Simulation summary

Pnma PtSi(101) on P-3m1 TiS2(0001) by r2SCAN+rVV10 (remark: this method failed a lab check: work of separation) => work of separation 0.977 J/m²
Fm-3m Al(111) on Fm-3m K2SiF6(111) by r2SCAN+rVV10 (remark: this method failed a lab check: work of separation) => work of separation 0.225 J/m²
Mg3Sb2(0001)/rhombohedral Al2O3(0001), lattice match 2 by r2SCAN+rVV10 => work of separation 2.22 J/m², shortest distance across 2.21 Å, interface dipole 1.31 eV
InSb(110)/AgCd2GaS4(100) by r2SCAN+rVV10 => work of separation 0.402 J/m², shortest distance across 2.53 Å, interface dipole -0.370 eV
Im-3m Mo(110) on Fm-3m Cu(110), fit 2 by r2SCAN+rVV10 => work of separation 4.10 J/m², shortest distance across 2.55 Å, contact potential 0.278 eV
SrCaSn(100)/4H SiC(11-20) by r2SCAN+rVV10 => work of separation 1.44 J/m², shortest distance across 2.45 Å, interface dipole -2.03 eV
TlI(111)/Sr4As2O(001) by r2SCAN+rVV10 => work of separation 0.60 J/m², shortest distance across 2.70 Å, interface dipole 0.71 eV
OsSb2(010)/SiB3(100) by r2SCAN+rVV10 => work of separation 2.79 J/m², shortest distance across 2.28 Å, interface dipole -0.50 eV
Re(10-11)/Ru2Si(001) by r2SCAN+rVV10 => work of separation 5.67 J/m², shortest distance across 2.42 Å, contact potential 0.42 eV
Au(111)/CaPtF6(11-20), lattice match 2 by r2SCAN+rVV10 (remark: this method failed a lab check: work of separation) => work of separation 0.377 J/m²
Cu2CdSiTe4(110)/HoN(100) by r2SCAN+rVV10 => work of separation 0.70 J/m², shortest distance across 1.86 Å, interface dipole 1.56 eV
Pt2Si(101)/Mo2C(101) by r2SCAN+rVV10 => work of separation 3.26 J/m², shortest distance across 2.03 Å, contact potential 0.68 eV
triclinic HfZrO4(110) [baddeleyite (110)]/HgI2(001) by r2SCAN+rVV10 => work of separation 0.383 J/m², shortest distance across 2.84 Å, interface dipole 0.172 eV
Fm-3m InTe(100) on Cmc21 BaMgF4(010) by r2SCAN+rVV10 (remark: this method failed a lab check: work of separation) => work of separation 0.28 J/m²
Ni3Se2(10-11)/cubic ZnS(110) by r2SCAN+rVV10 (remark: this method failed a lab check: work of separation) => work of separation 0.36 J/m²
hexagonal MoTe2(0001)/La4Ti3O12(0001) by r2SCAN+rVV10 => work of separation 0.41 J/m², shortest distance across 3.39 Å, interface dipole 0.30 eV
Pt(110)/NdRhO3(100) by r2SCAN+rVV10 (remark: this method failed a lab check: work of separation) => work of separation 2.68 J/m²
NaBr(100)/cubic CsPbBr3(100) by r2SCAN+rVV10 => work of separation 0.373 J/m², shortest distance across 3.07 Å, interface dipole -0.177 eV
ScAl3(100)/RuAl(110) by r2SCAN+rVV10 => work of separation 4.14 J/m², shortest distance across 2.52 Å, contact potential -0.36 eV
LuMg(100)/InI(010) by r2SCAN+rVV10 (remark: this method failed a lab check: work of separation) => work of separation 1.53 J/m²
HoRh(100)/rock-salt NbN(100) by r2SCAN+rVV10 => work of separation 2.89 J/m², shortest distance across 2.11 Å, contact potential 1.27 eV
Pnma BaI2(101) on R-3c Al2O3(01-12) by r2SCAN+rVV10 => work of separation 0.537 J/m², shortest distance across 2.66 Å, interface dipole -0.345 eV
Bi2In4S9(001)/V2MoO8(010) by r2SCAN+rVV10 => work of separation 0.97 J/m², shortest distance across 2.48 Å, interface dipole -0.69 eV
LaBi(100)/CaO(100), lattice match 2 by r2SCAN+rVV10 (remark: this method failed a lab check: work of separation) => work of separation 0.583 J/m²